Calculated properties

r²SCAN+rVV10 run on tetragonal GaAs (space group No. 136) finished: volume of the unit cell (8 atoms) = 189.8 Å³, volume per atom = 23.73 Å³
r²SCAN+rVV10 run on Sc3BiS6 (space group P21/m) finished: unit-cell volume = 414.8 Å³, number of atoms in the cell = 20
LDA run on trigonal AuInI4 (space group No. 164) finished: conventional cell volume = 380.4 Å³, number of atoms in the cell = 12
revPBE run on rhombohedral Li2BeF4 (space group No. 148) finished: volume of the conventional unit cell (hexagonal axes) = 1493 Å³, number of formula units Z = 18
HSE06 run on rhombohedral Ca5Sb2Te2 (space group No. 166) finished: unit cell volume (hexagonal axes, 27 atoms) = 912.3 Å³
PET-MAD-S 1.6 (machine-learned potential) run on orthorhombic Sc4InAl (space group No. 38) finished: unit cell volume = 266.6 Å³, number of formula units Z = 2, volume per atom = 22.22 Å³
r²SCAN run on orthorhombic TaNb2Sn (space group No. 40) finished: unit cell volume (Z = 4) = 297.9 Å³
r²SCAN+rVV10 run on rhombohedral Ge3SiC6 (space group No. 160) finished: unit-cell volume (hexagonal axes) = 324.3 Å³, number of formula units Z = 3, volume per atom = 10.81 Å³
PBE run on monoclinic GeHf4SnN8 (space group No. 6) finished: unit cell volume = 218.5 Å³, number of atoms in the cell = 14, volume per atom = 15.61 Å³
r²SCAN+D3(BJ)-ATM run on rhombohedral SrAuO2 (space group No. 166) finished: cell volume V (hexagonal axes, 12 atoms) = 236.2 Å³
SCAN+rVV10 run on YTi2N3 (space group P-3m1) finished: unit-cell volume = 65.44 Å³, number of formula units Z = 1, volume per atom = 10.91 Å³
PBEsol+D3(BJ) run on In2TeSe (space group P1) (remark: doubtful: it relaxed to a cell whose proportions differ from the given one's by over 8%) finished: cell volume V = 107.5 Å³, number of formula units Z = 1, volume per atom = 26.88 Å³